Calculated properties

| crystal | space group | case | method | result |
|---|---|---|---|---|
| LiCdBO3 | P-1 | - | Boltzmann equation in r2SCAN | share of the lattice thermal conductivity that is tunnelling between modes at 300 K by the Boltzmann equation in r2SCAN 4.10 %; ratio of the best direction's lattice thermal conductivity to the worst's at 300 K by the Boltzmann equation in r2SCAN 1.77; lattice thermal conductivity in its worst direction at 300 K by the Boltzmann equation in r2SCAN 4.37 W/(m K); mean width of the phonons, as a share of their frequency, at 300 K by the Boltzmann equation in r2SCAN 2.61 %; mean lattice thermal conductivity in r2SCAN at 300 K 6.1 W/(m K) |
| La3Ag4Al2 | C2/m, #12 | - | r²SCAN | elastic constant (C11) 84.9 GPa; elastic constant (C12) 54.8 GPa; elastic constant (C13) 49.1 GPa; elastic constant (C22) 115 GPa; elastic constant (C23) 46.7 GPa; elastic constant (C33) 84.6 GPa |
| WGe2 | I4/mmm, #139 | -0.75% uniaxial strain along [100] | PET-OMAD-S (machine-learned potential) | lowest optical phonon at the zone centre (negative if imaginary) 168.9 cm⁻¹ |
| CsRbSb2Se4 | C2, #5 | - | r2SCAN+rVV10 shifted to the HSE06 gap | refractive index at 589 nm (along b) 2.25; refractive index at 589 nm (at 15° from a) 2.60; refractive index at 589 nm (at 15° from c) 3.37 |